Au/Pd(100) (ε = +2%, T = 400 K, F = 2 ML/s) by DFT (PBE) → on-terrace diffusion activation energy Ea 0.633 eV, step-descent barrier 0.529 eV